1. Tl2MgSnTe4 in I-42m: r2SCAN+rVV10 cell volume V 521.6 Å³, number of formula units Z 2
2. TiGaSi in Cmcm: optPBE-vdW cell volume V 185.4 Å³, number of formula units Z 4
3. AgCuF2 in P4/mmm: PBE+D3(BJ) cell volume V (4 atoms) 54.38 Å³, volume per atom 13.60 Å³
4. Lu2Rh in I4/mmm: r2SCAN cell volume V (Z = 2) 137.8 Å³
5. MgZnPI in P3m1: r2SCAN cell volume V (4 atoms) 114.3 Å³, volume per atom 28.58 Å³
6. Ti4Pt2Si3Ge in Amm2: PBEsol cell volume V (20 atoms) 294.4 Å³, volume per atom 14.72 Å³
7. LuOBiS2 in P4/nmm: rev-vdW-DF2 cell volume V (Z = 2) 209.6 Å³
8. theta-Al2Cu in I4/mcm: EAM (force field) cell volume V (Z = 4) 176.6 Å³
9. NbWO5 in C2/c: r2SCAN+U cell volume V 343.0 Å³, number of atoms in the cell 28
10. CeHgN2 in R-3m: r2SCAN cell volume V (hexagonal axes) 220.1 Å³, number of atoms in the cell 12, volume per atom 18.34 Å³
11. ZrAgInSn in Pmmm: PBEsol cell volume V (4 atoms) 81.43 Å³
12. MnPd7 in R-3m: PET-OMat-S (machine-learned potential) cell volume V (hexagonal axes) 365.3 Å³, number of formula units Z 3